Simulation summary

## triclinic In₃AsSe₆ (space group P-1, triclinic)
AMSET without the carriers' screening of phonons (r2SCAN's bands fitted to HSE06's, with spin-orbit coupling) results
μh (AMSET, 600 K): 8 cm² V⁻¹ s⁻¹
p-type PF_max (AMSET, 600 K): 6.0 μW/(cm K²)
thermoelectric power from AMSET for 10¹⁹ holes/cm³ at 600 K: 419 μV K⁻¹
p-type zT_max at 600 K for an assumed κ_lat: 0.32
hole drift mobility along the second-best axis at T = 600 K from AMSET: 8 cm² V⁻¹ s⁻¹
hole POP scattering rate at 600 K (undoped crystal): 250.9 per ps